DFT results

We ran r2SCAN+rVV10 on tetragonal AsBi4La5 (space group I4/mmm) and found that its calculated band gap is 0.0 eV.
We ran r2SCAN+U shifted to the HSE06 gap on Rb3U4O12 (space group R-3m) and found that its onset of direct absorption at 1 per μm is 4.47 eV, its calculated onset above band gap is 1.50 eV, its onset of direct absorption at 10 per μm is 4.56 eV, its direct absorption at 589 nm is 0.00 per μm and its efficiency of an ideal solar cell 0.5 μm thick by direct absorption is 0.2 %.
When orthorhombic AsCl2K5S4 (space group Amm2) is calculated with r2SCAN+rVV10, the electron effective mass is 1.70 electron masses.
When rhombohedral Al3F12MgNO (space group R3m) is calculated with HSE, the calculated least direct gap is 3.97 eV.
We ran r²SCAN on tetragonal Ag2CaGe (space group P4/nmm) and found that its permittivity at 633 nm (ε1) is -0.55 and its permittivity at 633 nm (ε2) is 33.
When Im-3m Ra(111) on C2/c SrSiO3(10-1) is calculated with r2SCAN+rVV10 (remark: this method failed a lab check: work of separation), the work of separation is 0.79 J/m².
We ran r²SCAN on tetragonal La2MgPd2 (space group P4/mbm) and found that its quadrupole coupling size (Mg) is 2.67 MHz, its highest NQR line (Mg) is 0.801 MHz, its field gradient Vzz (Pd) is 8.23 ×10²¹ V/m², its field gradient's asymmetry (Pd) is 0.72, its quadrupole coupling size (Pd) is 131 MHz and its highest NQR line (Pd) is 36.4 MHz.
We ran r²SCAN on tetragonal CaMg2Rh2 (space group P4/mbm) and found that its field gradient Vzz (Ca) is 4.38 ×10²¹ V/m², its field gradient's asymmetry (Ca) is 0.00, its quadrupole coupling size (Ca) is 4.32 MHz, its highest NQR line (Ca) is 0.925 MHz, its field gradient Vzz (Mg) is 0.86 ×10²¹ V/m² and its field gradient's asymmetry (Mg) is 0.72.
We ran r²SCAN on Bi substituting for Ge (5-fold site) in BaPtGe3 (space group I4mm) (1 in 15) and found that its density of states within about 0.4 eV of the Fermi level is 0.323 states/eV per atom.
When monoclinic As2BeCdP2Sr4 (space group Pm) is calculated with MACE-MPA-0 (machine-learned potential), the volume is 29 Å³ per atom.
When orthorhombic CsNa2NpO5 (space group Immm) is calculated with r²SCAN (remark: elastically unstable), the elastic constant (C11) is 129 GPa, the elastic constant (C12) is 32.2 GPa, the elastic constant (C13) is 36.4 GPa, the elastic constant (C22) is 109 GPa, the elastic constant (C23) is 30.5 GPa and the elastic constant (C33) is 72.2 GPa.
We ran r2SCAN+rVV10 shifted to the HSE06 gap on C8H6O4S2W (space group P-1) and found that its refractive index at long wavelengths is 2.08, its electronic permittivity is 4.31, its refractive index at 589 nm is 2.28, its birefringence at long wavelengths is 0.220, its birefringence at 589 nm is 0.417 and its onset of direct absorption at 1 per μm is 2.53 eV.
We ran r2SCAN+rVV10 with HSE06 band edges on a hydrogen interstitial in gallium(III) antimonide (Δμ at the growth limit of lowest defect ΔH_f) and found that its formation energy with Fermi level at valence band top (charge +1) is 1.70 eV, its formation energy with Fermi level at valence band top (charge 0) is 2.36 eV and its formation energy with Fermi level at valence band top (charge -1) is 2.44 eV.
When cubic Na3Sb (space group Fm-3m) is calculated with HSE06+SOC, the undoped Seebeck coefficient with scattering by density of states (600 K) is -769 μV/K and the undoped Seebeck coefficient with scattering by density of states (900 K) is -512 μV/K.
We ran r²SCAN on rhombohedral AlFe8Nb3 (space group R3m) and found that its formation energy is -0.1 eV per atom.
We ran HSE06 with independent particles on LiLuTi2O6 (space group Pmc21) (wavelength: 589) and found that its absorption coefficient at 589 nm on HSE06's bands is 0 per μm, its electronic permittivity by independent particles on HSE06's bands is 4.45 and its Abbe number on HSE06's bands is 27.8.